Computed values

Zn3MgCsAs3 (Pmm2, No. 25) / PBEsol / extinction coefficient at 193 nm: 1.984